DFT results

TiRuGe in Ima2, (011) surface, ending in Ge over Ti2Ru2 | r2SCAN meta-GGA | E_vac − E_F 4.36 eV
Mn2ZrGe4O12 in P4/nbm, at 300 K | r²SCAN+U | third-order force as a percentage of the second-order force for classical thermal displacements 14 | Γ_4ph as a percentage of Γ_total for heat-carrying phonons 6 | percentage contribution of tunneling to thermal conductivity 16